monoclinic AsSeS in No. 14 was studied in r2SCAN+D4, harmonic, at constant volume, where its harmonic vibrational heat capacity at 298 K calculated with r2SCAN equals 69.3 J/(mol K).
Within DFT-r2SCAN, Pt2TlSn in Pmmn is found to have a hull distance of 0.0 meV atom⁻¹, an E_coh per atom of 4.60 eV atom⁻¹, a DOS at the Fermi level of 0.36 per eV per atom, a bare electronic specific heat coefficient γ of 3.36 mJ/(mol K²), a calculated density of 14.09 g/cm³ and a formation energy with SOC of -0.386 eV atom⁻¹.
Within PBEsol+DMFT, orthorhombic CoNiAuCuN in No. 47 is found to have a Sommerfeld constant of 65.20 mJ/(mol K²).
orthorhombic Sc3NiIr2 in No. 65 was studied in DFT-r2SCAN, where its hull distance equals 16 meV atom⁻¹, its E_coh per atom equals 6.07 eV atom⁻¹, its DOS at the Fermi level equals 0.42 per eV per atom, its bare electronic specific heat coefficient γ equals 6.00 mJ/(mol K²), its calculated density equals 9.80 g/cm³ and its formation energy with SOC equals -0.895 eV atom⁻¹.